## SnTe<sub>2</sub>Se [Cmcm, orthorhombic]
r2SCAN+rVV10 results
ε<sub>2</sub> at 0.5 eV excluding the intraband (Drude) term: 85
ε<sub>2</sub> at 0.75 eV excluding the intraband (Drude) term: 50
ε<sub>2</sub> at 1 eV excluding the intraband (Drude) term: 23
ε<sub>2</sub> at 1.25 eV excluding the intraband (Drude) term: 21
ε<sub>2</sub> at 1.5 eV excluding the intraband (Drude) term: 20
ε<sub>2</sub> at 2 eV excluding the intraband (Drude) term: 19

## Y<sub>4</sub>ScMg [P4/mmm, tetragonal]
DFT (r2SCAN) results
ε<sub>2</sub> at 3 eV excluding the intraband (Drude) term: 8.8
ε<sub>2</sub> at 5 eV excluding the intraband (Drude) term: 4.4

## ErBe13 [Fm-3c]
DFT (r2SCAN) results
ε<sub>2</sub> at 0.5 eV excluding the intraband (Drude) term: 55
ε<sub>2</sub> at 0.75 eV excluding the intraband (Drude) term: 19
ε<sub>2</sub> at 1 eV excluding the intraband (Drude) term: 13
ε<sub>2</sub> at 1.25 eV excluding the intraband (Drude) term: 15
ε<sub>2</sub> at 1.5 eV excluding the intraband (Drude) term: 14
ε<sub>2</sub> at 2 eV excluding the intraband (Drude) term: 17

## LaMgZnGe<sub>2</sub> [I-4m2, tetragonal]
DFT (r2SCAN) results
ε<sub>2</sub> at 0.5 eV excluding the intraband (Drude) term: 29
ε<sub>2</sub> at 0.75 eV excluding the intraband (Drude) term: 23
ε<sub>2</sub> at 1 eV excluding the intraband (Drude) term: 22
ε<sub>2</sub> at 1.25 eV excluding the intraband (Drude) term: 19
ε<sub>2</sub> at 1.5 eV excluding the intraband (Drude) term: 17
ε<sub>2</sub> at 2 eV excluding the intraband (Drude) term: 24

## CoRhTe<sub>6</sub> [R-3, rhombohedral]
DFT (r2SCAN) results
ε<sub>2</sub> at 0.5 eV excluding the intraband (Drude) term: 68
ε<sub>2</sub> at 0.75 eV excluding the intraband (Drude) term: 42
ε<sub>2</sub> at 1 eV excluding the intraband (Drude) term: 41
ε<sub>2</sub> at 1.25 eV excluding the intraband (Drude) term: 38
ε<sub>2</sub> at 1.5 eV excluding the intraband (Drude) term: 32
ε<sub>2</sub> at 2 eV excluding the intraband (Drude) term: 29

## Pd<sub>6</sub>AlSe<sub>2</sub> [I4mm, tetragonal]
DFT (r2SCAN) results
ε<sub>2</sub> at 0.5 eV excluding the intraband (Drude) term: 49
ε<sub>2</sub> at 0.75 eV excluding the intraband (Drude) term: 38
ε<sub>2</sub> at 1 eV excluding the intraband (Drude) term: 45
ε<sub>2</sub> at 1.25 eV excluding the intraband (Drude) term: 40
ε<sub>2</sub> at 1.5 eV excluding the intraband (Drude) term: 38
ε<sub>2</sub> at 2 eV excluding the intraband (Drude) term: 23

## Ta<sub>5</sub>Nb<sub>6</sub>Sb [Immm, orthorhombic]
DFT (r2SCAN) results
ε<sub>2</sub> at 0.5 eV excluding the intraband (Drude) term: 123
ε<sub>2</sub> at 0.75 eV excluding the intraband (Drude) term: 67
ε<sub>2</sub> at 1 eV excluding the intraband (Drude) term: 52
ε<sub>2</sub> at 1.25 eV excluding the intraband (Drude) term: 37
ε<sub>2</sub> at 1.5 eV excluding the intraband (Drude) term: 29
ε<sub>2</sub> at 2 eV excluding the intraband (Drude) term: 17

## Sc<sub>3</sub>Rh<sub>4</sub> [R-3, rhombohedral]
DFT (r2SCAN) results
ε<sub>2</sub> at 0.5 eV excluding the intraband (Drude) term: 75
ε<sub>2</sub> at 0.75 eV excluding the intraband (Drude) term: 61
ε<sub>2</sub> at 1 eV excluding the intraband (Drude) term: 48
ε<sub>2</sub> at 1.25 eV excluding the intraband (Drude) term: 36
ε<sub>2</sub> at 1.5 eV excluding the intraband (Drude) term: 30
ε<sub>2</sub> at 2 eV excluding the intraband (Drude) term: 16